{"compound": "Zr2Au", "space_group": "I4/mmm", "method": "r2SCAN meta-GGA", "states at Fermi level with spin-orbit coupling [per eV per atom]": 0.43}
{"compound": "YRhO3", "space_group": "Cmcm", "method": "r2SCAN meta-GGA", "elastic constant (C44) [GPa]": 93.2, "elastic constant (C55) [GPa]": 61.6, "elastic constant (C66) [GPa]": 130}